Calculated properties

crystal & symmetry & method & result \\
\hline
TiCr & P21/m & DFT-r2SCAN & E above hull 76 meV/atom; cohesive energy per atom 4.01 eV/atom; total density of states (TDOS) at EF 0.67 per eV per atom; γ_band 3.16 mJ/(mol K²); ρ_calc 5.58 g cm⁻³ \\
tetragonal Y5Pd2Bi & I4/mcm & DFT-r2SCAN & E above hull 4 meV/atom; cohesive energy per atom 4.64 eV/atom; total density of states (TDOS) at EF 0.71 per eV per atom; γ_band 13.36 mJ/(mol K²); ρ_calc 6.84 g cm⁻³; spin-orbit-corrected formation energy per atom -0.745 eV/atom \\
orthorhombic HfCoCu & Cmcm & DFT-r2SCAN & E above hull 105 meV/atom; cohesive energy per atom 5.18 eV/atom; total density of states (TDOS) at EF 0.73 per eV per atom; γ_band 5.16 mJ/(mol K²); ρ_calc 11.78 g cm⁻³; spin-orbit-corrected formation energy per atom -0.193 eV/atom \\
cubic ScCo4Zn & F-43m & DFT-r2SCAN & E above hull 12 meV/atom; cohesive energy per atom 4.23 eV/atom; total density of states (TDOS) at EF 0.98 per eV per atom; γ_band 13.86 mJ/(mol K²); ρ_calc 7.44 g cm⁻³ \\
rhombohedral Ac2AsBr2 & R-3m & r²SCAN+rVV10 & E above hull 13 meV/atom; cohesive energy per atom 4.74 eV/atom; total density of states (TDOS) at EF 0.31 per eV per atom; γ_band 3.65 mJ/(mol K²); ρ_calc 6.48 g cm⁻³; spin-orbit-corrected formation energy per atom -1.992 eV/atom \\
La4In3 & R-3 & DFT-r2SCAN & E above hull 38 meV/atom; cohesive energy per atom 3.83 eV/atom; total density of states (TDOS) at EF 0.82 per eV per atom; γ_band 13.44 mJ/(mol K²); ρ_calc 6.79 g cm⁻³ \\
tetragonal Pd12Ag3Ge & P4/mmm & DFT-r2SCAN & E above hull 42 meV/atom; cohesive energy per atom 3.96 eV/atom; total density of states (TDOS) at EF 1.03 per eV per atom; γ_band 38.9 mJ/(mol K²); ρ_calc 11.36 g cm⁻³ \\
Y3Zr7Ir4 & C2/m & DFT-r2SCAN & E above hull 73 meV/atom; cohesive energy per atom 6.39 eV/atom; total density of states (TDOS) at EF 0.85 per eV per atom; γ_band 28.0 mJ/(mol K²); ρ_calc 8.84 g cm⁻³; spin-orbit-corrected formation energy per atom -0.625 eV/atom \\
Rb3NaSc2Cl9 & P-3m1 & r²SCAN+rVV10 & E above hull 19 meV/atom; cohesive energy per atom 3.97 eV/atom; total density of states (TDOS) at EF 0.27 per eV per atom; γ_band 9.8 mJ/(mol K²); ρ_calc 2.83 g cm⁻³ \\
Mn2Ni9Te & P4/mmm & DFT-r2SCAN & E above hull 61 meV/atom; cohesive energy per atom 4.33 eV/atom; total density of states (TDOS) at EF 0.46 per eV per atom; γ_band 13.0 mJ/(mol K²); ρ_calc 9.00 g cm⁻³; spin-orbit-corrected formation energy per atom -0.105 eV/atom \\
orthorhombic CaSnSb & Cmcm & r²SCAN+rVV10 & E above hull 109 meV/atom; cohesive energy per atom 3.44 eV/atom; total density of states (TDOS) at EF 0.43 per eV per atom; γ_band 3.03 mJ/(mol K²); ρ_calc 5.66 g cm⁻³; spin-orbit-corrected formation energy per atom -0.619 eV/atom \\
Ti12AuSn3 & Pmmm & DFT-r2SCAN & E above hull 12 meV/atom; cohesive energy per atom 4.68 eV/atom; total density of states (TDOS) at EF 0.84 per eV per atom; γ_band 31.5 mJ/(mol K²); ρ_calc 6.64 g cm⁻³; spin-orbit-corrected formation energy per atom -0.352 eV/atom \\
monoclinic La4PtSe2S & P2/m & r²SCAN+rVV10 & E above hull 33 meV/atom; cohesive energy per atom 5.97 eV/atom; total density of states (TDOS) at EF 0.58 per eV per atom; γ_band 10.96 mJ/(mol K²); ρ_calc 7.09 g cm⁻³; spin-orbit-corrected formation energy per atom -2.025 eV/atom \\
SrAu2In & R-3m & DFT-r2SCAN & E above hull 65 meV/atom; cohesive energy per atom 3.39 eV/atom; total density of states (TDOS) at EF 0.42 per eV per atom; γ_band 4.00 mJ/(mol K²); ρ_calc 9.76 g cm⁻³; spin-orbit-corrected formation energy per atom -0.633 eV/atom \\
orthorhombic Mg2InAl & Pmmm & DFT-r2SCAN & E above hull 49 meV/atom; cohesive energy per atom 2.40 eV/atom; total density of states (TDOS) at EF 0.36 per eV per atom; γ_band 3.40 mJ/(mol K²); ρ_calc 3.81 g cm⁻³ \\
tetragonal Ba2Au3ZnGa4 & P-4m2 & DFT-r2SCAN & E above hull 32 meV/atom; cohesive energy per atom 3.28 eV/atom; total density of states (TDOS) at EF 0.54 per eV per atom; γ_band 12.8 mJ/(mol K²); ρ_calc 8.88 g cm⁻³; spin-orbit-corrected formation energy per atom -0.582 eV/atom \\
orthorhombic Pt5Cu7 & C222 & DFT-r2SCAN & E above hull 24 meV/atom; cohesive energy per atom 4.79 eV/atom; total density of states (TDOS) at EF 0.33 per eV per atom; γ_band 9.5 mJ/(mol K²); ρ_calc 14.77 g cm⁻³; spin-orbit-corrected formation energy per atom -0.143 eV/atom \\
orthorhombic TaNb2Pd & Cmmm & DFT-r2SCAN & E above hull 27 meV/atom; cohesive energy per atom 6.41 eV/atom; total density of states (TDOS) at EF 0.81 per eV per atom; γ_band 7.64 mJ/(mol K²); ρ_calc 11.48 g cm⁻³; spin-orbit-corrected formation energy per atom -0.177 eV/atom \\
tetragonal Ta5WMn4 & P4/mmm & DFT-r2SCAN & E above hull 41 meV/atom; cohesive energy per atom 6.15 eV/atom; total density of states (TDOS) at EF 0.51 per eV per atom; γ_band 12.1 mJ/(mol K²); ρ_calc 14.76 g cm⁻³; spin-orbit-corrected formation energy per atom -0.097 eV/atom \\
tetragonal La2Ag3Zn4Al & P-4m2 & DFT-r2SCAN & E above hull 61 meV/atom; cohesive energy per atom 2.89 eV/atom; total density of states (TDOS) at EF 0.67 per eV per atom; γ_band 15.9 mJ/(mol K²); ρ_calc 7.11 g cm⁻³ \\
HfTiGaC & P-3m1 & DFT-r2SCAN & E above hull 44 meV/atom; cohesive energy per atom 6.19 eV/atom; total density of states (TDOS) at EF 0.30 per eV per atom; γ_band 2.80 mJ/(mol K²); ρ_calc 8.55 g cm⁻³; spin-orbit-corrected formation energy per atom -0.818 eV/atom \\
La3Y4In4 & Immm & DFT-r2SCAN & E above hull 90 meV/atom; cohesive energy per atom 3.89 eV/atom; total density of states (TDOS) at EF 0.65 per eV per atom; γ_band 16.8 mJ/(mol K²); ρ_calc 5.76 g cm⁻³ \\
monoclinic Y6PtTe5 & C2/m & r²SCAN+rVV10 & E above hull 0.0 meV/atom; cohesive energy per atom 5.31 eV/atom; total density of states (TDOS) at EF 0.23 per eV per atom; γ_band 6.6 mJ/(mol K²); ρ_calc 6.52 g cm⁻³; spin-orbit-corrected formation energy per atom -1.578 eV/atom \\
BaNiSi3 & Cmcm & DFT-r2SCAN & E above hull 92 meV/atom; cohesive energy per atom 4.52 eV/atom; total density of states (TDOS) at EF 0.37 per eV per atom; γ_band 4.35 mJ/(mol K²); ρ_calc 5.00 g cm⁻³ \\